Computed values

At the r²SCAN level, LiVTe2 in P-6m2 shows a unit cell volume (Z = 4) of 353.3 Å³.
According to r²SCAN, YZrAs2 in P4/mmm, tetragonal has a unit cell volume (4 atoms) of 88.92 Å³.